monoclinic K2ThMo3O12 (potassium thorium molybdenum oxide) (space group C2/c); r2SCAN meta-GGA; K_0 39 GPa
monoclinic SrSn5Se6 (strontium tin selenide) (space group C2/m); r²SCAN+rVV10; K_0 51 GPa
hexagonal Y-Rh-Au-Zn compound Y3Rh2AuZn3 (space group P-62m); r2SCAN meta-GGA; K_0 101 GPa
tetragonal Ti-Pd-Cu compound Ti2Pd3Cu (space group P4mm); r2SCAN meta-GGA; K_0 174 GPa
monoclinic Au3Sn2Ge2 (gold tin germanide) (space group C2/m); r2SCAN meta-GGA; K_0 74 GPa
Na2LaBiSe2S2 (space group P2/m); PET-OMat-S (machine-learned potential); K_0 35 GPa
BeGa2SnP4 (space group I-42m); r2SCAN meta-GGA; K_0 83 GPa
Ru2PdAl3 (space group P4/mmm); r2SCAN meta-GGA; K_0 200 GPa